DFT results

ZrHSe (space group R-3m), wavelength: 1064, thickness: 10; r²SCAN; yellowness b* -8; chroma C* 8; share of sunlight that a flat surface absorbs 62 %; transmittance of daylight through a film 10 nm thick 42 %; width of the hyperbolic range of photon energy 0.00 eV; contrast of the reflectance between polarisations at 1064 nm 5 points